Calculated properties

## ZrTiWSi$_2$ (Cmmm, orthorhombic)
OFR2 results
cell volume V (20 atoms): 314.6 Å³

## CdCr$_2$S$_4$ thiospinel
DFT (PBE) results
cell volume V (56 atoms): 1095 Å³
volume per atom: 19.55 Å³

## Ga$_8$SbAs$_7$ (F$\bar{4}$3m, cubic)
r2SCAN+rVV10 results
cell volume V: 1487 Å³
number of formula units Z: 4
volume per atom: 23.23 Å³

## Y3Ni7B2 (R-3m)
DFT (r2SCAN) results
cell volume V (hexagonal axes): 472.7 Å³
number of atoms in the cell: 36